Computed values

UAc$_{2}$Tl$_{2}$S$_{6}$ (No. 12) by r²SCAN+rVV10 => volume of the unit cell (Z = 2) 697.4 Å³
Mg$_{2}$SbI (No. 164) by r²SCAN+rVV10 => cell volume V 237.7 Å³, number of formula units Z 2, volume per atom 29.71 Å³
Ga3AlO6 (R32) by GGA-PBEsol => cell volume V (hexagonal axes) 566.3 Å³, number of formula units Z 6, volume per atom 9.439 Å³
rock salt TiC by GFN1-xTB (tight binding) => unit cell volume 78.38 Å³, number of formula units Z 4
Pb$_{2}$Na$_{2}$O$_{5}$ (No. 11) by r²SCAN => unit-cell volume 247.7 Å³, number of formula units Z 2
In$_{2}$ScBN$_{4}$ (No. 160) by PET-MAD-S 1.6 (machine-learned potential) => unit cell volume (hexagonal axes, 24 atoms) 312.6 Å³, volume per atom 13.02 Å³
Al$_{3}$Ag$_{5}$ (No. 160) by r²SCAN => unit-cell volume (hexagonal axes, 24 atoms) 400.0 Å³, volume per atom 16.67 Å³
Ag$_{2}$BaGeSe$_{4}$ (No. 23) by r²SCAN+D3(BJ)-ATM => cell volume V 424.5 Å³, number of formula units Z 2
ThCr2Si2-type Pd$_{2}$BaAs$_{2}$ by GGA-PBEsol => cell volume 206.1 Å³, number of atoms in the cell 10
Ir$_{4}$Ni (No. 71) by r²SCAN => unit cell volume (10 atoms) 135.6 Å³
Cu$_{2}$Fe$_{2}$Zr$_{3}$P$_{4}$ (No. 164) by r²SCAN => conventional cell volume 164.8 Å³, number of atoms in the cell 11
CoAlB$_{3}$O$_{8}$H (No. 11) by r²SCAN => unit cell volume (28 atoms) 197.7 Å³
IrRh$_{4}$Ni$_{3}$ (No. 12) by r²SCAN => unit-cell volume (16 atoms) 205.0 Å³, volume per atom 12.81 Å³
layered MoLiO$_{2}$ (No. 166) by r²SCAN => cell volume (hexagonal axes, 12 atoms) 107.0 Å³, volume per atom 8.914 Å³
TiTeSe$_{4}$ (No. 12) by optB88-vdW => volume of the unit cell (Z = 2) 311.2 Å³
Co$_{2}$Ta (No. 2) by SevenNet-0 (machine-learned potential) => unit cell volume 76.49 Å³, number of formula units Z 2, volume per atom 12.75 Å³
Al$_{6}$TiLu (No. 187) by r²SCAN => volume of the conventional unit cell 134.7 Å³, number of atoms in the cell 8, volume per atom 16.84 Å³
AuSrSb (No. 194) by r²SCAN => cell volume 169.6 Å³, number of atoms in the cell 6
LaCoNiSi2 (I-4m2) by r²SCAN => unit-cell volume (10 atoms) 162.9 Å³, volume per atom 16.29 Å³
AlO (No. 139) by SevenNet-l3i5 (machine-learned potential) => conventional cell volume (Z = 4) 107.4 Å³
Ti$_{2}$CN (No. 166) by GFN1-xTB (tight binding) => volume of the unit cell (hexagonal axes) 114.1 Å³, number of formula units Z 3
WMoGe2Si2 (Amm2) by GGA-PBE => volume of the unit cell 174.2 Å³, number of formula units Z 2
AlAg$_{2}$Li (No. 225) by optB88-vdW => unit cell volume 253.2 Å³, number of atoms in the cell 16
VS$_{2}$ (No. 164) by PBE+D3(BJ) => unit cell volume 48.07 Å³, number of formula units Z 1
NiTeBr (No. 2) by rev-vdW-DF2 => unit-cell volume 135.2 Å³, number of atoms in the cell 6
PdCa$_{2}$ (No. 139) by r²SCAN => cell volume (6 atoms) 170.5 Å³
Ni$_{2}$Sc$_{3}$Ge$_{3}$ (No. 63) by r²SCAN => volume of the unit cell (32 atoms) 524.8 Å³
SbIBr2Cl6 (#5) by r²SCAN+D4 => unit cell volume (20 atoms) 712.6 Å³, volume per atom 35.63 Å³
MgPdTe (F-43m) by r²SCAN => unit cell volume 257.0 Å³, number of formula units Z 4
In4AlSb5 (R3m) by PET-OMat-S (machine-learned potential) => volume of the conventional unit cell (hexagonal axes) 1057 Å³, number of atoms in the cell 30
CoPdB (Fmmm) by PET-OMat-S (machine-learned potential) => unit cell volume (24 atoms) 251.2 Å³
Na3AgSn (R3m) by r²SCAN+rVV10 => unit cell volume (hexagonal axes, Z = 3) 352.5 Å³